Reported measurements

Cs2UCl6 (K2GeF6 type, P-3m1, Z = 1) | measured | cell volume 291.8 Å³